First-principles data

* TaAgPtPd in I-4m2, #119: PBEsol+DMFT electronic heat capacity coefficient 9.516 mJ/(mol K²)
* Hf6FeGa2 in P-62m, #189, at a pressure of 8 GPa: PBEsol+DMFT electronic heat capacity coefficient 23.877 mJ/(mol K²)
* Pd9Ni2Au in P4/mmm, #123: PBEsol+DMFT electronic heat capacity coefficient 48.20 mJ/(mol K²)
* WCo2 in Fd-3m, #227: PBEsol+DMFT electronic heat capacity coefficient 17.280 mJ/(mol K²)
* HfMnSb in P4/nmm, #129: PBEsol+DMFT electronic heat capacity coefficient 5.637 mJ/(mol K²)
* ZrCrN in P4/nmm: PBEsol+DMFT electronic heat capacity coefficient 5.928 mJ/(mol K²)
* Y3Ru2Al in P4/mmm, #123: PBEsol+DMFT electronic heat capacity coefficient 7.956 mJ/(mol K²)
* SrRuO3 in I4/mcm, +2% uniaxial strain along [001]: PBEsol+DMFT electronic heat capacity coefficient 38.280 mJ/(mol K²); vs experiment: unstrained SrRuO3 (Pnma): Sommerfeld coefficient 33 mJ/(mol K²)
* ZrCr6P4 in P-6m2, #187: PBEsol+DMFT electronic heat capacity coefficient 35.75 mJ/(mol K²)
* Sc4IrCoPt2 in R-3m, #166: PBEsol+DMFT electronic heat capacity coefficient 20.912 mJ/(mol K²)
* Nb3GaN in Cmcm, #63: PBEsol+DMFT electronic heat capacity coefficient 6.930 mJ/(mol K²)
* HfNiSi2 in P4/nmm: PBEsol+DMFT electronic heat capacity coefficient 5.236 mJ/(mol K²)
* WC-type MoC: PBEsol+DMFT electronic heat capacity coefficient 1.030 mJ/(mol K²); vs experiment: MoC (phase not stated): Sommerfeld coefficient 4.4 mJ/(mol K²) (nearly stoichiometric, composition closest to 1:1)
* VMn2Ga in I4/mmm, #139: PBEsol+DMFT electronic heat capacity coefficient 46.04 mJ/(mol K²)
* CrCu3TeSe3 in R3m, #160: PBEsol+DMFT electronic heat capacity coefficient 61.416 mJ/(mol K²)
* Ta2Mo2CN in P-3m1, #164: PBEsol+DMFT electronic heat capacity coefficient 10.122 mJ/(mol K²)
* CrB2 in R-3m: PBEsol+DMFT electronic heat capacity coefficient 3.495 mJ/(mol K²); vs experiment: CrB2 (P6/mmm): Sommerfeld coefficient 13.59 mJ/(mol K²)
* V4Te7Se in P3m1: PBEsol+DMFT electronic heat capacity coefficient 141.8 mJ/(mol K²)
* Co2PtAl3, (110) thin film, ca. 8 Å thick, in the ordered crystal's own setting, outermost Al sites occupied by Ga: PBEsol+DMFT electronic heat capacity coefficient 19.944 mJ/(mol K²)
* Ba2Co3Rh3Pb4 in P6/mmm, 1 + 1 superlattice: PBEsol+DMFT electronic heat capacity coefficient 102.97 mJ/(mol K²)
* Rh2CoSi in I4/mmm: PBEsol+DMFT electronic heat capacity coefficient 29.656 mJ/(mol K²)
* CaCoSb2 in P4/nmm: PBEsol+DMFT electronic heat capacity coefficient 11.632 mJ/(mol K²)
* LaFeSi2 in R-3m, #166, (11-20) surface, 3.9-Å-thick slab: PBEsol+DMFT electronic heat capacity coefficient 35.280 mJ/(mol K²)
* TaRh3, (111) thin film, around 11 angstroms thick, outermost rhodium swapped out for palladium: PBEsol+DMFT electronic heat capacity coefficient 9.392 mJ/(mol K²)
* HfFeIrIn in F-43m, #216, ε_biax = -2.4% in the (110) plane: PBEsol+DMFT electronic heat capacity coefficient 2.460 mJ/(mol K²)
* HfZrNi2Au2Si4 in P-4m2, #115, (1+1) SL: PBEsol+DMFT electronic heat capacity coefficient 9.09 mJ/(mol K²)
* Ta2NbP3 in R32, #155, (10-10) surface, 4.9-Å-thick slab: PBEsol+DMFT electronic heat capacity coefficient 11.340 mJ/(mol K²)
* Ti3MoRu2 in P4/mmm, #123: PBEsol+DMFT electronic heat capacity coefficient 10.392 mJ/(mol K²)
* BaNiSn3 in I4mm: PBEsol+DMFT electronic heat capacity coefficient 4.770 mJ/(mol K²)
* Hf2Mn3Fe in R-3m, #166, ε_biax = +0.75% in the (10-10) plane: PBEsol+DMFT electronic heat capacity coefficient 50.172 mJ/(mol K²)
* TiTaHfAl5 in P4/mmm: PBEsol+DMFT electronic heat capacity coefficient 9.120 mJ/(mol K²)
* TiSe in P-6m2, #187: PBEsol+DMFT electronic heat capacity coefficient 1.008 mJ/(mol K²)